{"compound": "hafnon (hafnium silicate)", "system": "-0.5% axial strain in the [001] direction", "method": "HSE06", "remark": "doubtful: two programs disagree under PBEsol", "shortest distance from Hf to its first shell of neighbours [Å]": 2.112}